Calculations on SrMnPF (P4/nmm) (T/K = 600) with r2SCAN meta-GGA yield a frequency at 50% cumulative lattice thermal conductivity of 66 cm⁻¹ and a frequency at 90% cumulative lattice thermal conductivity of 153 cm⁻¹.

Calculations on Sr3IrO6 (R-3) (at 600 K) with r2SCAN meta-GGA yield a frequency at 50% cumulative lattice thermal conductivity of 45 cm⁻¹ and a frequency at 90% cumulative lattice thermal conductivity of 110 cm⁻¹.

With r2SCAN meta-GGA, we obtain for Pd₇Se₄ (P2₁2₁2) (T/K = 300) a frequency at 50% cumulative lattice thermal conductivity of 37 cm⁻¹ and a frequency at 90% cumulative lattice thermal conductivity of 110 cm⁻¹.

Calculations on Mg₄NiO₅ (C2/m) (T/K = 600) with r²SCAN+U yield a frequency at 50% cumulative lattice thermal conductivity of 118 cm⁻¹ and a frequency at 90% cumulative lattice thermal conductivity of 377 cm⁻¹.

With r²SCAN+U, we obtain for TbCrTeO6 (P-31c) (at 300 K) a frequency at 50% cumulative lattice thermal conductivity of 71 cm⁻¹ and a frequency at 90% cumulative lattice thermal conductivity of 243 cm⁻¹.

Calculations on V₆C₅ (P3₁12) (T/K = 300) with r2SCAN meta-GGA yield a frequency at 50% cumulative lattice thermal conductivity of 130 cm⁻¹ and a frequency at 90% cumulative lattice thermal conductivity of 196 cm⁻¹.

Calculations on Li3Ni2SbO6 (C2/m) (at 300 K) with r²SCAN+U yield a frequency at 50% cumulative lattice thermal conductivity of 75 cm⁻¹ and a frequency at 90% cumulative lattice thermal conductivity of 240 cm⁻¹.

With r²SCAN+rVV10, we obtain for CsFe2S3 (Cmcm) (at 300 K) a frequency at 50% cumulative lattice thermal conductivity of 49 cm⁻¹ and a frequency at 90% cumulative lattice thermal conductivity of 179 cm⁻¹.

With r2SCAN meta-GGA, we obtain for Ba3In2O6 (I4/mmm) (at 300 K) a frequency at 50% cumulative lattice thermal conductivity of 53 cm⁻¹ and a frequency at 90% cumulative lattice thermal conductivity of 356 cm⁻¹.

With r²SCAN+rVV10, we obtain for PdSO3 (P21/m) (at 300 K) a frequency at 50% cumulative lattice thermal conductivity of 56 cm⁻¹.

With r2SCAN meta-GGA, we obtain for CuMg₂O₃ (C2/m) (T/K = 300) a frequency at 50% cumulative lattice thermal conductivity of 89 cm⁻¹ and a frequency at 90% cumulative lattice thermal conductivity of 328 cm⁻¹.

Calculations on GeS₂ (I4̄2d) (T/K = 300) with r2SCAN meta-GGA yield a frequency at 50% cumulative lattice thermal conductivity of 53 cm⁻¹ and a frequency at 90% cumulative lattice thermal conductivity of 129 cm⁻¹.